Simulation summary

Q: What does r²SCAN give for half-Heusler NiZrGe?
A: The ratio of bulk to shear moduli (K/G) is 1.70, the speed of sound (longitudinal) is 6.03 km s⁻¹, the transverse elastic wave velocity vt is 3.46 km s⁻¹, the average sound speed v_avg is 3.85 km s⁻¹, the ΘD is 448 K and the glass limit of κ_lat is 1.1 W m-1 K-1.